According to r²SCAN, the (01-14) surface of Hf6(CN2)C2N3 [P-3m1] has a surface energy of 1.55 J/m².
According to r²SCAN, BeGeAs2(101) surface [P4_12_12] (remark: may be polar) has a surface energy of 0.78 J/m².